- CaSn2S3 [I4/mmm]: r²SCAN with spin–orbit coupling (remark: The undoped crystal's own electrons and holes change the coefficient by 10 μV/K or more up to 10¹⁹ per cm³ at 600 K and up to 10¹⁹ at 900 K, and the second set's often at heavier doping and lower temperature too. Those values hang on the gap, and on giving electrons and holes the same relaxation time. r2SCAN usually makes a gap too narrow. HSE06 gives these bands a gap of 0.47 eV) undoped conductivity σ divided by scattering time τ at 300 K 0.010 ×10¹⁸ per Ω m s, undoped conductivity σ divided by scattering time τ at 600 K 0.52 ×10¹⁸ per Ω m s, undoped conductivity σ divided by scattering time τ at 900 K 2.3 ×10¹⁸ per Ω m s
- Cd6TiO8 [Fm-3m]: DFT-PBEsol softest optical mode frequency at q = 0 (negative if unstable) 54.91 cm⁻¹